DFT results

r2SCAN+rVV10 run on Y2MnFeCl2 (P3m1) finished: spin polarisation of the current = 37 %
r2SCAN run on rhombohedral Cd3F12Rb2Sc (R-3m) finished: spin polarisation of the current = -45 %